Calculated properties

[r²SCAN] Mg3B4O (R-3m): ΔH_f = -0.9 eV/atom
[PBEsol] ScAlPAs (Cm): ΔH_f = -0.6 eV/atom
[r2SCAN+rVV10] ThPu2I6 (R3m): ΔH_f = -1.3 eV/atom
[r²SCAN] V3Cu2 (I4/mmm): ΔH_f = 0.0 eV/atom